First-principles data

Formula & Space group & Method & Remark & Result \\
\hline
Heusler LiIrGa2 & - & DFT-PBEsol & - & cell volume V 219.6 Å³; number of formula units Z 4 \\
As2 Cl1 Hg4 I1 & #51 & r2SCAN+D4 & - & cell volume V 516.8 Å³; number of formula units Z 2 \\
beta-NiZn & #221 & DFT-PBE & - & cell volume V (2 atoms) 24.06 Å³ \\
C26 K1 S14 Ti7 & #143 & r2SCAN+rVV10 & - & cell volume V (Z = 1) 770.9 Å³ \\
caesium tantalate & #221 & DFT-r2SCAN & - & cell volume V 69.43 Å³; number of atoms in the cell 5; volume per atom 13.89 Å³ \\
Cr1 Rh1 & #51 & SevenNet-l3i5 (machine-learned potential) & - & cell volume V (4 atoms) 52.48 Å³ \\
LaTeCl & P63mc & r2SCAN+rVV10 & - & cell volume V (Z = 2) 200.8 Å³; volume per atom 33.47 Å³ \\
Fe4 Hf3 Nb1 & #123 & SevenNet-l3i5 (machine-learned potential) & - & cell volume V 121.1 Å³; number of atoms in the cell 8 \\
K4Ta6O17 & Amm2 & DFT-r2SCAN & - & cell volume V 704.7 Å³; number of formula units Z 2 \\
PtZn4 & I4/m & DFT-r2SCAN & - & cell volume V (10 atoms) 139.7 Å³; volume per atom 13.97 Å³ \\
Al3 Mo1 Zr4 & #139 & PET-OMat-S (machine-learned potential) & - & cell volume V (Z = 2) 307.6 Å³ \\
cadmium cyanamide & #166 & DFT-HSE06 & - & cell volume V (hexagonal axes) 160.0 Å³; number of atoms in the cell 12; volume per atom 13.33 Å³ \\
Cu1 Ti1 Zr1 & #129 & DFT-PBEsol & - & cell volume V (Z = 2) 99.94 Å³ \\
Li1 Np1 S4 Ti1 & #74 & DFT-r2SCAN & - & cell volume V 619.6 Å³; number of atoms in the cell 28 \\
Al2 O5 Zr1 & #63 & rigid-ion Morse (force field) & - & cell volume V (Z = 4) 358.9 Å³ \\
CuBe6AlSe8 & F-43m & DFT-HSE06 & - & cell volume V (Z = 4) 1174 Å³; volume per atom 18.34 Å³ \\
hafnium molybdate & #164 & rVV10 & doubtful: it relaxed to a cell whose proportions differ from the given one's by over 8% & cell volume V 175.7 Å³; number of formula units Z 1; volume per atom 15.97 Å³ \\
Ga1 In1 Mo2 O8 & #44 & DFT-PBEsol & - & cell volume V 270.9 Å³; number of formula units Z 2; volume per atom 11.29 Å³ \\
Ga2 S3 Sb2 Se2 Te1 & #1 & DFT-PBEsol & - & cell volume V 277.1 Å³; number of formula units Z 1; volume per atom 27.71 Å³ \\
Ge1 Si1 & #45 & DFT-HSE06 & - & cell volume V 311.6 Å³; number of formula units Z 8 \\
Ca4 In5 Y1 & #123 & DFT-PBEsol & - & cell volume V 268.8 Å³; number of atoms in the cell 10 \\
Hf1 O10 Sc3 Y1 Zr1 & #8 & SevenNet-0 (machine-learned potential) & - & cell volume V 460.1 Å³; number of atoms in the cell 32 \\
Co2 Ni1 Pt1 Si4 & #6 & DFT-PBE & - & cell volume V 102.2 Å³; number of atoms in the cell 8 \\
Ge1 In4 La3 & #140 & DFT-r2SCAN & - & cell volume V (32 atoms) 917.4 Å³; volume per atom 28.67 Å³ \\
WC-type zirconium monotelluride & - & DFT-PBE & - & cell volume V (2 atoms) 48.52 Å³ \\
TaTiSi4 & F222 & PET-OMat-S (machine-learned potential) & - & cell volume V 346.7 Å³; number of formula units Z 4; volume per atom 14.45 Å³ \\
Ge1 Ru3 Si1 W1 & #139 & DFT-PBEsol & - & cell volume V 320.9 Å³; number of formula units Z 4 \\
Al1 As2 In3 N2 & #25 & DFT-r2SCAN & - & cell volume V 157.8 Å³; number of formula units Z 1 \\
Mo1 Te4 W1 & #11 & PBE+D3(BJ) & - & cell volume V 293.7 Å³; number of formula units Z 2 \\
B3AsSe2 & P3m1 & r2SCAN+rVV10 & - & cell volume V (Z = 1) 92.22 Å³; volume per atom 15.37 Å³ \\
Br4 In3 K1 & #221 & r2SCAN+rVV10 & - & cell volume V (8 atoms) 280.2 Å³ \\
C3 Ge1 Pb2 Si1 Sn1 & #1 & DFT-HSE06 & - & cell volume V 142.5 Å³; number of formula units Z 1 \\